Calculated properties

Crystal, Symmetry, Case, experiment, Functional, Remark, Result
NbW4Mo5, P4/mmm, -, -, r²SCAN, -, Im ε_inter at ħω = 3 eV 23; Im ε_inter at ħω = 5 eV 24
GaSbSeTe₂, "C2/m, no. 12", -, -, optB88-vdW, doubtful: it includes the strain energy of another functional's geometry, E_form -0.22 eV atom⁻¹
CsZnP, "P-6m2, no. 187", -, -, r²SCAN, -, cell volume per atom 28.2 Å^3/atom
CaMg₂Ag, "Cmcm, no. 63", -, -, r²SCAN, -, ρλ figure of merit along the worst transport axis 21.4 ×10⁻¹⁶ Ω m²
4H-SiC, -, vanadium-on-silicon substitution complexed with a fluorine-on-carbon substitution, -, r²SCAN, F_C–V_Si(+4) may not be converged, minimum energy found with respect to the nearest pair for charge +4 and defect–defect distance 3.15 Å 0.83 eV; minimum energy found with respect to the nearest pair for charge +4 and defect–defect distance 3.61 Å 0.75 eV; minimum energy found with respect to the nearest pair for charge +4 and defect–defect distance 4.4 Å 0.61 eV
Ba₂YMoO₆, "P2₁/c, no. 14", -, -, r2SCAN+U, -, out-of-plane hole effective mass (⊥ ab) 1.8 m0; hole eff. mass (b direction) 6.8 m0; hole effective mass along a 9.3 m0
Rb₂ZnU₃S₈, "R3m, no. 160", -, -, r2SCAN+rVV10, -, ΔE_hull 93 meV atom⁻¹; cohesive energy 4.84 eV atom⁻¹; crystal density 4.50 g/cm³; SOC-corrected formation energy -1.559 eV atom⁻¹
ZrNbIn, "I4mm, no. 107", -, -, mBEEF, -, computed electronic band gap 0.00 eV
Zr5Cd2C3, R-3m, -, -, PBEsol, -, E_form -0.68 eV atom⁻¹
chalcopyrite BeGeP₂, -, germanium-on-beryllium antisite defect (Ge_Be), -, r2SCAN with HSE06 band edges, further charges may be stable, (+2/+1) charge transition level above the VBM 1.43 eV; (+2/+1) charge transition level below the CBM 0.19 eV; (+1/0) charge transition level above the VBM 1.57 eV; donor ionization energy (+1/0) 0.05 eV
Zr₃B₄Se, "P-6m2, no. 187", -, -, r²SCAN, -, net magnetization 0.00 μB/atom
BaLa2H8, Immm, -, -, r²SCAN, -, number of 1s electrons per hydrogen atom in filled states 1.3; DOS-weighted average of E − E_VBM over occupied H 1s states -2.30 eV
Zr₉N₁₀, "R3m, no. 160", -, -, r²SCAN, -, cell volume per atom 12.6 Å^3/atom
ZrNbGaC, P-6m2, -, -, PET-MAD-S 1.6 (machine-learned potential), -, minimum optical phonon frequency ω_min at the Γ point (imaginary modes negative) 75.14 cm^-1
Na2CaCoO4, I-4, -, -, HSE06, -, computed electronic band gap 2.87 eV
rock-salt LaN, Fm-3m, -, formation enthalpy = -72 kcal/mol (NaCl type), PBE+D3, -, E_form -1.38 eV atom⁻¹
Y₅Ir₂In₄, "Pbam, no. 55", "(1 0 0) facet, terminated by Y over In", -, r²SCAN, -, "surface relaxation Δz of the outer Y atoms (relative to the slab center, outward positive) -0.34 Å"
SrCrIrP₂, "I-4m2, no. 119", -, -, r²SCAN, -, number of 3d electrons per chromium atom in filled states 5.2; occupied Cr 3d band center relative to the Fermi level -2.48 eV; number of 5d electrons per iridium atom in filled states 8.1; occupied Ir 5d band center relative to the Fermi level -3.84 eV; number of 3p electrons per phosphorus atom in filled states 3.9; occupied P 3p band center relative to the Fermi level -4.43 eV
Ti2Ir2SiGe, P-6m2, -, -, PBEsol, -, cell volume per atom 14.4 Å^3/atom
Sr2RhIr, Amm2, -, -, r²SCAN, -, average interband ε₂ between 800 and 2500 nm 12
beta-Si₃N₄, -, oxygen–germanium complex (O_N–Ge_Si), -, r²SCAN, the host may rearrange around O_N(-1), binding energy of the complex (positive if bound) for Ge_Si[0] + O_N[−1] → (Ge_Si-O_N)[−1] 2.13 eV
K₂ScP₂S₇, "P-1, no. 2", -, -, r2SCAN+rVV10, -, elastic tensor component C45 0.0 GPa; elastic tensor component C46 -1.1 GPa; elastic tensor component C56 2.4 GPa
Ag₃CuCl₈, "C2/m, no. 12", -, -, r2SCAN+rVV10, -, conduction-band effective mass along b 1.8 m0; effective mass of electrons along the crystallographic c axis 4.1 m0
CdPo, F-43m, -, -, HSE06+D3, -, net magnetization 0.00 μB/atom
AgSn₂, "I4/mcm, no. 140", -, -, r²SCAN, -, crystal density 8.062 g/cm³; mean nearest-neighbour (NN) distance of tin for a coordination number of 15 3.436 Å
Bi₄FeAl₇O₁₈, "P2, no. 3", -, -, r2SCAN+U, -, shear modulus G 73.8 GPa; elastic modulus 183 GPa; Poisson's ratio (μ) 0.24; crystal density 6.22 g/cm³; bulk modulus of elasticity 116 GPa; elastic anisotropy index Aᵁ 0.32
Ge2TeSe, Pm, -, -, r2SCAN + spin-orbit coupling, "The undoped crystal's own electrons and holes change the coefficient by 10 μV/K or more up to 10¹⁸ per cm³ at 300 K, up to 10¹⁹ at 600 K and up to 10²⁰ at 900 K, and the second set's often at heavier doping and lower temperature too. Those values hang on the gap, and on giving electrons and holes the same relaxation time. r2SCAN usually makes a gap too narrow. HSE06 gives these bands a gap of 0.11 eV", largest principal value of the undoped σ/τ tensor at 300 K 0.45 ×10¹⁸ per Ω m s; largest principal value of the undoped σ/τ tensor at 600 K 2.3 ×10¹⁸ per Ω m s; largest principal value of the undoped σ/τ tensor at 900 K 6.7 ×10¹⁸ per Ω m s; undoped σ/τ along the second-best conducting axis at 300 K 0.40 ×10¹⁸ per Ω m s; undoped σ/τ along the second-best conducting axis at 600 K 1.9 ×10¹⁸ per Ω m s; undoped σ/τ along the second-best conducting axis at 900 K 4.9 ×10¹⁸ per Ω m s
KNi2AlO6, R-3, -, -, r2SCAN+U, -, cell volume per atom 12.9 Å^3/atom
Ac2CuRuO6, I4/m, -, -, r²SCAN, -, net magnetization 0.30 μB/atom
LaBiCl₆, "C2/m, no. 12", -, -, r2SCAN+rVV10, -, in-plane electron effective mass 1.7 m0; density of states effective mass for electrons 6.8 m0; effective density of states in the conduction band at 300 K 4.5e+20 per cm³; energy separation to the next conduction band 0.00 eV; valence-band hole effective mass 1.2 m0; intralayer hole effective mass 0.84 m0
Au on Ga2AsSb(001), -, -, -, r2SCAN with HSE06 band edges, this method failed a lab check: a barrier's change between two contacts on one III–V crystal; this method failed a lab check: a barrier's change between two nitrides or other such compounds on Si or Ge, n-SBH 0.272 eV; p-SBH 0.140 eV
La₂MgNi₁₆, "R3m, no. 160", -, -, r²SCAN, -, maximum magnetic moment on an individual atom 0.57 Bohr magnetons; net magnetization 0.33 T; abs(P(E_F)) 67 %; ferromagnetic stabilization energy relative to the lowest competing magnetic order 27 meV per magnetic atom